Task: estimate the r2SCAN result for the (111) surface of Ni2HfGa (space group Fm-3m) (no spin).
Answer: surface energy 2.09 J/m²